First-principles data

C10H18O4 (space group No. 2) by r2SCAN+rVV10 → single-crystal elastic constant C45 -3.0 GPa, single-crystal elastic constant C46 3.4 GPa, single-crystal elastic constant C56 -0.3 GPa
C4H9ClO2S (space group P21/c) by r2SCAN+rVV10 → main component V_zz of the EFG tensor at S -18.8 ×10²¹ V/m², η of the EFG at S 0.08, S quadrupolar coupling constant C_Q (absolute value) 31.6 MHz, S NQR frequency ν_NQR (highest line) 15.8 MHz, main component V_zz of the EFG tensor at Cl 3.71 ×10²¹ V/m², η of the EFG at Cl 0.30
CaMgF4 (space group C2/c), (010) surface by DFT-r2SCAN → surface energy γ 0.6 J m⁻²
3R-tantalum(IV) selenide by r2SCAN+rVV10 → main component V_zz of the EFG tensor at Ta -18.0 ×10²¹ V/m², η of the EFG at Ta 0.06, Ta quadrupolar coupling constant C_Q (absolute value) 1383 MHz, Ta NQR frequency ν_NQR (highest line) 296 MHz
PtFe3MnB4 (space group No. 105), double counting: fixed, kelvin: 600 by r2SCAN+DMFT at 600 K with a fixed double counting → magnetic-ion character at the poorer band edge in DMFT, set to 0 if gapless or if a wide band determines the gap 0.00 %
Al3PAs2 (space group No. 156) by PET-OMAD-S (machine-learned potential) → elastic modulus C44 32.31 GPa, VRH Poisson's ratio 0.280, Vickers hardness (empirical model) 5.610 GPa, polycrystalline P-wave velocity 6.084 km s⁻¹, transverse wave speed c_T in a polycrystalline solid 3.362 km s⁻¹, Debye temperature from elastic constants 397.8 K
Zn2PtNi (space group No. 123) by DFT-r2SCAN → incompressibility 182 GPa
trigonal GST-124 by r2SCAN+D4 → G-modulus 22.6 GPa, Young's modulus E 54.5 GPa
Mo4Ta (space group No. 139), neutral O interstitial (O(i)), 25-atom cell, Ta-rich by DFT-HSE06 (remark: doubtful: it includes the strain energy of another functional's geometry) → formation energy -0.5 eV
YFe3RhAs12 (space group R-3) by DFT-r2SCAN → computed direct band gap 0.62 eV
Ta2CuAl5 (space group P4/mmm), on the lattice of Mo2CuAl5 by DFT-r2SCAN → room-temperature resistivity 59 uOhm cm
zinc-blende AgI(111)B with a hexagonal Ti2InN(0001) overlayer by r2SCAN+rVV10 (remark: this method failed a lab check: work of separation) → interface separation energy 2.55 J m⁻²
PdAg2Cl5 (space group No. 63) by r2SCAN+rVV10 → plasma frequency 2.32 eV, root mean square (RMS) electron velocity on the Fermi surface 7.86 ×10⁵ m/s, ρ_0λ product 72.6 ×10⁻¹⁶ Ω m², lowest plasma frequency ω_p 0.21 eV, largest intraband plasma frequency 4.00 eV, product of resistivity and electron mean free path along the most favourable axis 24.4 ×10⁻¹⁶ Ω m²
cubic YSe(100)/B3 AlSb(100) by r2SCAN+rVV10 with HSE06 band edges (remark: this method failed a lab check: a barrier's change between two metals on one substrate) → Schottky barrier Φ_n 0.843 eV, Schottky barrier Φ_p 0.711 eV
amorphous Bi35La5Te60 oxide by r2SCAN+rVV10 (remark: a learned potential made the glass) → volumetric mass density 6.641 g/cm³, elastic modulus 43.330 GPa, ⟨CN_cation⟩ 4.725, mean bond length 2.161 Å, formation energy -1.324 eV/atom
Mg19C2N8TeS2 (space group No. 194) by DFT-r2SCAN → ρ_calc 2.85 g/cm³, cohesive energy E_c 3.76 eV/atom
CaH4P2O8 (monobasic calcium phosphate) (space group No. 2) by DFT-r2SCAN → formation enthalpy -2.1 eV/atom; vs experimental value: formation enthalpy = -3121.3 kJ/mol (298 K)
GaGeBr (space group Cmcm) by DFT-r2SCAN → EPC constant λ at a p-type doping level of 0.1 holes/atom (r2SCAN) 0.62, ω_log (r2SCAN, 0.1 holes/atom) 12.5 meV, anisotropic T_c at a doping of 0.1 holes per atom (r2SCAN) 5.5 K, superconducting T_c at 0.1 holes/atom (r2SCAN) 3.1 K
YPtSi (space group Pnma), (100) surface, ending in half a plane of Y over Si, Pt, Pt, Si and 2 Y by DFT-r2SCAN → outward relaxation of surface Y atoms relative to the slab center -0.27 Å
InPtCa (space group No. 62), (001)-oriented surface, outermost layer Ca, subsurface Pt by DFT-r2SCAN → direction-averaged surface stress (tensile positive) 0.5 N/m
Na2Y2O7B2 (space group No. 14), at 300 K by DFT-r2SCAN → grain-interior phonon thermal conductivity parallel to a at 100 nm grain size 1.2 W/m-K, lattice thermal conductivity along the b axis within a single 100 nm grain 1.4 W/m-K, lattice thermal conductivity along the c axis within a single 100 nm grain 1.4 W/m-K
Al9Ir2Ba (space group No. 191), hafnium dissolved at low concentration by DFT-r2SCAN (remark: it replaces Al) → E_sol at the solubility limit 2.05 eV, volume change 13.2 Å³ per solute atom, maximum binding energy between the solute and a neighbouring vacancy 1.35 eV
non-crystalline B0.75N0.15Si0.1 (2.356 g/cm3) by r2SCAN+rVV10 (remark: a learned potential made the glass) → harmonic heat capacity at 100 K 0.194 J g⁻¹ K⁻¹, harmonic heat capacity at 150 K 0.408 J g⁻¹ K⁻¹, harmonic heat capacity at 200 K 0.630 J g⁻¹ K⁻¹, harmonic heat capacity at 250 K 0.834 J g⁻¹ K⁻¹, harmonic heat capacity at 300 K 1.01 J g⁻¹ K⁻¹, harmonic heat capacity at 400 K 1.27 J g⁻¹ K⁻¹
SnGaCa2 (space group No. 38) by DFT-r2SCAN → unscreened free-carrier plasma energy ħω_p 2.57 eV, unscreened plasma energy (minimum over polarisation directions) 1.37 eV, lowest bulk plasmon energy 12.38 eV, onset of interband transitions 0.33 eV, solar absorptance of an opaque sample 54 %, luminous transmittance of a 10 nm thick film 28 %